First-principles data

According to DFT (PBE), monoclinic Al3Cr2O10H5 (space group Cm) has a unit-cell volume (Z = 2) of 335.6 Å³. At the LAK level, hexagonal CoSe (space group P63/mmc) shows a unit-cell volume (Z = 2) of 61.54 Å³. According to BEEF-vdW, trigonal TiSeTe (space group P-3m1) has a unit-cell volume (Z = 2) of 154.3 Å³ and a volume per atom of 25.71 Å³. According to DFT (r2SCAN), tetragonal AlAu5Mg4 (space group P4/mmm) has a unit-cell volume (Z = 1) of 172.0 Å³ and a volume per atom of 17.20 Å³. At the DFT (PBEsol) level, CuAu-type GaInP2 shows a unit-cell volume of 91.52 Å³ and a number of formula units Z of 1. According to DFT (PBEsol), Cu3CdZn2Te6 (space group P3m1) has a unit-cell volume (Z = 1) of 322.2 Å³. According to PBE+U, rhombohedral PtB2CrO6 (space group R-3) has a unit-cell volume (hexagonal axes, Z = 3) of 288.6 Å³. According to r2SCAN+U, monoclinic SrFePO4F2 (space group P21/c) has a unit-cell volume (Z = 4) of 437.8 Å³ and a volume per atom of 12.16 Å³. According to HISS+SOC, orthorhombic NbTaAl2S8 (space group Immm) has a unit-cell volume of 477.1 Å³, a number of atoms in the cell of 24 and a volume per atom of 19.88 Å³. At the PET-MAD-S 1.6+D3(BJ) (machine-learned potential) level, monoclinic GaInAl3As5 (space group Pm) shows a unit-cell volume of 471.2 Å³, a number of formula units Z of 2 and a volume per atom of 23.56 Å³. At the r2SCAN+D3(BJ)-ATM level, Zn3Al3SbAs2Se3 (space group Cm) shows a unit-cell volume (Z = 2) of 566.1 Å³. According to r2SCAN+rVV10, RbLaSe3 (space group Pmmn) has a unit-cell volume (Z = 2) of 311.8 Å³. At the DFT (r2SCAN) level, Ca3ScAlSiS8 (space group P21/m) shows a unit-cell volume (Z = 2) of 669.5 Å³ and a volume per atom of 23.91 Å³. At the r2SCAN+rVV10 level, orthorhombic AgRuO5P (space group Pnna) shows a unit-cell volume of 810.2 Å³ and a number of atoms in the cell of 64. At the DFT (PBEsol) level, Ba2CaMoO6 (space group C2/m) shows a unit-cell volume (20 atoms) of 289.2 Å³. According to DFT (r2SCAN), tetragonal Ta5ZrSi4 (space group P4/m) has a unit-cell volume (10 atoms) of 160.6 Å³. At the HSE12 level, Sn4Si2TeSe (space group P-6m2) shows a unit-cell volume (8 atoms) of 197.0 Å³ and a volume per atom of 24.63 Å³. According to DFT (r2SCAN), monoclinic WY2O6 has a unit-cell volume (36 atoms) of 447.8 Å³. At the PET-OMat-S (machine-learned potential) level, chalcopyrite InAgS2 shows a unit-cell volume (16 atoms) of 403.5 Å³. At the DFT (r2SCAN) level, tetragonal Zn4CuRh3 (space group I4/mmm) shows a unit-cell volume (16 atoms) of 209.4 Å³. According to r2SCAN0, GdRh2 (space group Fd-3m) has a unit-cell volume (Z = 8) of 419.8 Å³. According to DFT (PBEsol), NiAgCu2 (space group P2/m) has a unit-cell volume (Z = 1) of 49.86 Å³. According to r2SCAN+rVV10, La2Sb (space group I4/mmm) has a unit-cell volume (12 atoms) of 389.9 Å³ and a volume per atom of 32.49 Å³. At the DFT (r2SCAN) level, triclinic Bi2Si4O11 (space group P1) shows a unit-cell volume of 306.9 Å³ and a number of formula units Z of 1. According to PET-OMAD-S (machine-learned potential), hexagonal Zn5Sr (space group P6/mmm) has a unit-cell volume of 106.6 Å³, a number of atoms in the cell of 6 and a volume per atom of 17.77 Å³. According to r2SCAN+SOC, WRu2Pt (space group Cmcm) has a unit-cell volume of 229.2 Å³, a number of atoms in the cell of 16 and a volume per atom of 14.33 Å³. At the DFT (PBEsol) level, cubic Sn3MgN (space group Pm-3m) shows a unit-cell volume of 107.3 Å³ and a number of formula units Z of 1. According to r2SCAN+D3(BJ), orthorhombic CuC2N3 (space group Cmcm) has a unit-cell volume (Z = 4) of 304.7 Å³. According to WC, NaAgTe (space group P63/mmc) has a unit-cell volume (Z = 2) of 153.4 Å³. According to HISS, triclinic In3Hg2Li3SeS7 (space group P1) has a unit-cell volume (16 atoms) of 377.4 Å³ and a volume per atom of 23.59 Å³. According to DFT (PBEsol), 3C-SiC (space group F-43m) has a unit-cell volume (8 atoms) of 82.66 Å³ and a volume per atom of 10.33 Å³. According to DFT (r2SCAN), rhombohedral Rh4MnGe2 (space group R-3m) has a unit-cell volume (hexagonal axes, Z = 3) of 305.1 Å³.